MgSn4Se5 (R-3m, No. 166), -0.5% biaxial strain parallel to (0001)
functional: HSE06
calculated band gap: 0.00 eV

Rh3PtZn4 (P4/mmm)
functional: r2SCAN
absorption of a small sphere in water (400 to 700 nm): 19 μm²/μm³
absorption of a small sphere in water (700 to 1350 nm): 6.6 μm²/μm³

CsCuPaSe3 (Cmcm, No. 63)
functional: r²SCAN+rVV10
electron effective mass: 6.70 m_e

Ti2CrNi9 (P4/mmm)
functional: r²SCAN+SOC
orbital moments (spins along c, Ti): -0.003 μB
orbital moments (spins along a, Ti): -0.003 μB

FePdSb2Te2 (P21, No. 4)
functional: r2SCAN
density: 7.95 g/cm³
energy above competing phases: 64 meV/atom
cohesive energy: 3.25 eV/atom
states at Fermi level: 0.28 per eV per atom

silver thiophosphate (Pmn21, No. 31), As_{S}, Wyckoff 4b, (x, y, z) = (0.22, 0.66, 0.57)
functional: r²SCAN with HSE06 band edges
remark: further charges may be stable
unpaired electrons (charge 0): 1
unpaired electrons (charge -1): 0.00

BaAu4As2 (C2/m, No. 12), (100) surface, slab thickness = 4.0 Å
functional: HISS
calculated band gap: 0.00 eV

Zr4BN (Cmmm, No. 65)
functional: r2SCAN
calculated band gap: 0.00 eV

non-crystalline silicon boron aluminum oxide (Si0.55B0.23Al0.22O1.775)
functional: r²SCAN+rVV10
remark: a learned potential made the glass; the cells have voids
density: 2.20 g/cm³

D022 TaPd3 (I4/mmm, No. 139)
functional: PBEsol
density of states within about 0.2 eV of the Fermi level: 0.354 states/eV per atom
mean Fermi velocity: 5.319 10⁵ m/s
Drude plasma energy (mean over directions): 4.461 eV
Drude plasma energy (in the basal plane): 4.651 eV
Drude plasma energy (along c): 4.054 eV
resistivity times mean free path, ρλ (mean over directions): 14.91 10⁻¹⁶ Ω m²

Pd2Cu2Ag3 (Cmmm, No. 65)
functional: r2SCAN
electrons per atom (filled shells, Pd 4d): 9.5
band centre from the Fermi level (filled shells, Pd 4d): -2.40 eV
electrons per atom (filled shells, Cu 3d): 9.8
band centre from the Fermi level (filled shells, Cu 3d): -2.33 eV
electrons per atom (filled shells, Ag 4d): 9.9
band centre from the Fermi level (filled shells, Ag 4d): -4.72 eV

BaCoOS (Cmcm, No. 63)
functional: r2SCAN
electrons per atom (filled shells, Ba 5p): 5.9
band centre from the valence band top (filled shells, Ba 5p): -12.64 eV
electrons per atom (filled shells, Co 3d): 7.4
band centre from the valence band top (filled shells, Co 3d): -2.47 eV
electrons per atom (filled shells, O 2p): 5.2
band centre from the valence band top (filled shells, O 2p): -3.71 eV

AuZn16Ge8Si8As31 (P1)
functional: r²SCANh
formation energy: -0.25 eV/atom

SrInAsO (P63mc, No. 186)
functional: HSE06+SOC
undoped Seebeck coefficient (900 K): -475 μV/K

Ca3Al3SbSi2O14 (P321, No. 150), electrons as charge carriers
functional: r²SCAN+SOC
Seebeck coefficient at 300 K (doping 1e+18 per cm³): -409 μV/K
Seebeck coefficient at 300 K (doping 1e+19 per cm³): -218 μV/K
Seebeck coefficient at 300 K (doping 1e+20 per cm³): -72 μV/K

Nb3Ge5 (I-42m, No. 121)
functional: PET-MAD, harmonic, on a structure that the potential relaxed and DFT didn't
lowest optical phonon at Γ (negative if imaginary) by a learned potential: 89 cm⁻¹
highest phonon at Γ without the LO shift by a learned potential: 296 cm⁻¹
lowest phonon among the waves that double the cell (negative if imaginary) by a learned potential: 50 cm⁻¹
most imaginary phonon (negative, or 0 if there is none) by a learned potential: 0 cm⁻¹
top of the phonon spectrum by a learned potential: 297 cm⁻¹
mean phonon frequency by a learned potential: 185 cm⁻¹

MgVNi14 (P4/mmm, No. 123)
functional: r²SCAN+SOC
magnetic anisotropy constant: 0.27 MJ/m³
magnetic anisotropy energy: 0.023 meV per magnetic atom
magnetic anisotropy field: 1.4 T
magnetic hardness parameter: 1.22
bound on the energy product: 45 kJ/m³
spin magnetisation: 0.48 T

dysprosium tungstate (C2/c, No. 15), at 300 kelvin
functional: r2SCAN
median free path (heat carriers): 14 nm
median speed (heat carriers): 1.9 km/s
median lifetime (heat carriers): 6.9 ps

GdCuO3 (R-3c, No. 167)
functional: r²SCAN+U
magnetisation: 0.00 T
lead of parallel spins over the best other order: -114 meV per magnetic atom

BaVMoO6 (C2, No. 5)
functional: r²SCAN+U
quadrupole coupling size (V): 5.37 MHz
highest NQR line (V): 1.10 MHz
field gradient Vzz (Mo): -11.0 ×10²¹ V/m²
field gradient's asymmetry (Mo): 0.16
quadrupole coupling size (Mo): 5.83 MHz
highest NQR line (Mo): 1.74 MHz

Ag4AuZn (Amm2, No. 38)
functional: r2SCAN
field gradient Vzz (Zn): 0.84 ×10²¹ V/m²
field gradient's asymmetry (Zn): 0.73
quadrupole coupling size (Zn): 2.49 MHz
highest NQR line (Zn): 0.690 MHz

C2H3AuClN (P21/m)
functional: GW (G0W0 from r²SCAN)
calculated smallest direct gap: 5.958 eV

Ti6RhGe2 (P-62m, No. 189)
functional: r2SCAN
bulk modulus: 137 GPa

amorphous Al0.6Ta0.4O1.38N0.35 gate dielectric on GaN
functional: r²SCAN with hybrid band edges
remark: a learned potential made the glass; this method failed a lab check: barrier for electrons
electron barrier: 1.46 eV